DFT results

r2SCAN run on 4H-SiC in P63mc, interstitial F finished: (1+/1-) level relative to the valence band maximum = 0.50 eV